When FeAs2 (space group Pnnm) is calculated with r²SCAN + SOC (remark: The undoped crystal's own electrons and holes change the coefficient by 10 μV/K or more up to 10¹⁹ per cm³ at 600 K and up to 10²⁰ at 900 K, and the second set's often at heavier doping and lower temperature too. Those values, of which some even have their sign reversed, hang on the gap, and on giving electrons and holes the same relaxation time. r2SCAN usually makes a gap too narrow. HSE06 gives these bands a gap of 1.29 eV), the undoped Seebeck coefficient with scattering by density of states (300 K) is -647 μV/K, the undoped Seebeck coefficient with scattering by density of states (600 K) is -378 μV/K and the undoped Seebeck coefficient with scattering by density of states (900 K) is -270 μV/K.
When Cs2KCu2Cl6 (space group C2/m, no. 12) is calculated with r²SCAN+U+rVV10, the states at the Fermi level is 0.55 per eV per atom.
We ran r²SCAN+rVV10 with HSE06 band edges on an Yb dopant on a W site in ordered W0.5Mo0.5S2 (space group P-3m1, no. 164) (remark: further charges may be stable) and found that its unpaired electrons (charge 0) is 2, its unpaired electrons (charge -1) is 1 and its unpaired electrons (charge -2) is 0.00.
When sodalite-type Li4Ga3Si3O12Cl is calculated with DFT-r2SCAN (remark: signs depend on the cell's orientation), the piezoelectric stress coefficient (e14) is 0.18 C/m².